First-principles data

Calculations on AgAl7 (Fm-3m) with DFT (PBEsol) yield a unit-cell volume of 518.7 Å³, a number of formula units Z of 4 and a volume per atom of 16.21 Å³. Calculations on rock-salt tantalum(II) oxide with MS2 yield a unit-cell volume of 88.47 Å³ and a number of formula units Z of 4.